DFT-r2SCAN gives Mg2Zn3Al2 (space group C2/m) an EFG V_zz (Mg) of -0.10 ×10²¹ V/m², a Mg quadrupolar asymmetry parameter η_Q of 0.88, a magnitude of C_Q(Mg) of 0.479 MHz, a highest-frequency Mg NQR line of 0.129 MHz, an EFG V_zz (Al) of -0.44 ×10²¹ V/m² and an Al quadrupolar asymmetry parameter η_Q of 0.66.

DFT-r2SCAN gives Sn2IrBaGe (space group I4mm, tetragonal) a g(E_F) of 0.40 per eV per atom.

r2SCAN with hybrid band edges gives a-CaMgO2 in contact with GaN (remark: a learned potential made the glass; this method failed a lab check: barrier for electrons) a ΔE_c (CaMgO2 relative to GaN) of 0.585 eV.

r2SCAN+rVV10 predicts that Ba3Na5KO6 (space group P2_1/m, monoclinic) has a magnetic moment per atom of 0.00 μ_B/atom.

DFT-r2SCAN predicts that Pd5Mn2Mg (space group I4/mmm, tetragonal) has a d ln M/d ln V of 0.35 and a B of 139 GPa.

DFT-r2SCAN predicts that CuNiCo2N (space group P4/mmm, tetragonal) has an EFG V_zz (N) of 0.84 ×10²¹ V/m², a N quadrupolar asymmetry parameter η_Q of 0.00, a magnitude of C_Q(N) of 0.417 MHz and a highest-frequency N NQR line of 0.313 MHz.

DFT-r2SCAN gives Ru2GaB2 (space group I4/mmm) a B 2p PDOS per atom integrated over occupied states of 2.2 and an occupied B 2p band center relative to the Fermi level of -4.37 eV.

Boltzmann equation in PET-MAD, on a structure that the potential relaxed and DFT didn't predicts that γ-Zn3P2O8 (space group P2_1/c, monoclinic) (temperature: 300) has a mean LTC at room temperature (phonon Boltzmann equation, machine-learned force field) of 1.27 W/m-K, a lattice thermal conductivity along the most conductive direction at room temperature from the Boltzmann transport equation with a machine-learned potential of 1.56 W/m-K, a smallest eigenvalue of κ_lat (ML potential, phonon BTE, T = 300 K) of 0.91 W/m-K, a κ_L anisotropy (max/min) at room temperature from the phonon BTE with an ML potential of 1.70, an average isotopically pure lattice thermal conductivity at room temperature (BTE, machine-learning potential) of 1.27 W/m-K and a mean ratio of phonon linewidth to phonon frequency at room temperature from the Boltzmann equation with MLIP force constants of 5.10 %.

DFT-r2SCAN predicts that Ag4Sr3Ge2 (space group C2/m, monoclinic) has a free-carrier plasma frequency of 2.78 eV, an rms band velocity at the Fermi level of 4.00 ×10⁵ m/s, a ρ·λ of 31.8 ×10⁻¹⁶ Ω m², a minimum plasma energy ħω_p of 0.87 eV, a max. plasma freq. of 3.46 eV and a ρ × λ (best axis) of 19.4 ×10⁻¹⁶ Ω m².

DFT-r2SCAN predicts that ZnRhRuMn (space group F-43m, cubic) has a g(E_F) of 0.56 per eV per atom.

DFT-r2SCAN predicts that BeLi2H4 (space group P2_1/c, monoclinic) has an average frequency weighted by the Li partial VDOS of 289 1/cm, an average frequency weighted by the Be partial VDOS of 515 1/cm and an average frequency weighted by the H partial VDOS of 1080 1/cm.

HSE06+D3 predicts that Sn3CdMg2O6 (space group Cm, monoclinic) (+2.25% shear strain between [100] and [010]) (remark: doubtful) has a directionally averaged hole effective mass (harmonic mean) of 0.823 m_0.

DFT-r2SCAN predicts that Pb2GeSe4O12 (space group P2_1/c, monoclinic) (at 300 K) has a phonon thermal conductivity in the a direction inside one 100 nm grain of 1.2 W/m-K, an intragrain lattice thermal conductivity along b for a grain size of 100 nm of 0.97 W/m-K and a lattice thermal conductivity along the c axis within a single 100 nm grain of 1.3 W/m-K.

DFT-HSE06 predicts that CuFeCm2O6 (space group P2_1/c, monoclinic) has a max abs(m_Cm) within atomic spheres of 6.42 Bohr magnetons, a largest unsigned sphere-projected magnetic moment among iron sites of 3.88 Bohr magnetons and a largest unsigned sphere-projected magnetic moment among copper sites of 1.00 Bohr magnetons.

DFT-r2SCAN gives Mo2V5Nb (space group I4/mmm, tetragonal) an unscreened free-electron (Drude) plasma energy of 6.89 eV, a lowest-energy plasmon of 10.90 eV, a LSPR quality factor −ε′/ε″ (λ = 633 nm) of 0.04, a total solar absorptance of an opaque surface of 34 %, a visible light transmission (VLT) through a 10 nm film of 17 % and a width of the hyperbolic region of 0.00 eV.

r2SCAN+rVV10 predicts that CoCr2O4(111)/MoSe2(0001) has a d_min (film–substrate) of 2.64 Å and an interfacial dipole of 0.426 eV.

DFT-r2SCAN gives Cu2NiCa2 (space group Immm, orthorhombic) a real part of the relative permittivity at 633 nm of -8.2 and an ε_2 at 633 nm of 13.

DFT-HSE06 gives Ca2Mg(BO3)2 (space group C2/m) a lattice contribution to the a-axis thermal conductivity at room temperature (HSE06 + BTE) of 2.83 W/m-K, a lattice contribution to the thermal conductivity along b at room temperature (Boltzmann transport, HSE06 hybrid functional) of 3.27 W/m-K, a κ_L along c at room temperature (HSE06, phonon BTE) of 2.71 W/m-K, a phonon mean-free-path at a normalised accumulated thermal conductivity of 0.5 at room temperature (Peierls–Boltzmann equation, HSE06) of 2.9 nm, a HSE06-BTE average κ_lat at room temperature with no isotope scattering of 3.00 W/m-K and a four-phonon scattering rate normalized to the total rate for heat-carrying phonons at room temperature (BTE at the HSE06 level) of 19.0 %.

r2SCAN+rVV10 predicts that Cd4TeSe3 (space group R3m, rhombohedral) has a phonon free energy at 50 K of 20 meV/atom, a phonon free energy at 100 K of 12 meV/atom, a phonon free energy at 200 K of -18 meV/atom, a phonon free energy at 298 K of -59 meV/atom, a phonon free energy at 600 K of -229 meV/atom and a phonon free energy at 1000 K of -514 meV/atom.

r2SCAN+rVV10 predicts that C8H4Cu2IN5 (space group C2/c) has a hole eff. mass (b direction) of 6.0 m_0 and a hole mass along an axis tilted 12° from [101] of 44 m_0.

r2SCAN with HSE06 band edges gives Se on Zn's site in ZnAl2Se4 (space group I-4) (in the growth that favours it most) (remark: further charges may be stable) a defect formation energy at the valence band maximum (q = +2) of 0.19 eV, a defect formation energy at the valence band maximum (q = +1) of 0.50 eV, a defect formation energy at the valence band maximum (q = 0) of 1.33 eV, a defect formation energy at the valence band maximum (q = -1) of 3.39 eV and a defect formation energy at the valence band maximum (q = -2) of 5.43 eV.

DFT-r2SCAN gives Zn3PtCa4 (space group Pmm2, orthorhombic) (remark: metallic, and in good metals electrons carry most of the heat) a Wiedemann–Franz electronic thermal conductivity at room temperature of 25 W/m-K, a B/G ratio of 2.13, a speed of sound (longitudinal) of 3.79 km/s, a transverse elastic wave velocity v_t of 2.04 km/s, a Debye sound velocity v_D of 2.28 km/s, a Debye temperature θ_D of 231 K and a lower limit of lattice thermal conductivity of 0.51 W/m-K.

rVV10 gives SnPS3 (space group R-3) (-3% uniaxial strain along [11-20]) a wavenumber of the lowest-lying optical phonon at the Brillouin zone centre (negative if imaginary) of 41.03 1/cm.

DFT-HSE06 gives the (21-34) surface plane of Bi6SeO12 (space group R-3, rhombohedral) (terminated by 2 O, with 3 O beneath, from the bulk band edges) an E_vac − E_CBM of 3.09 eV.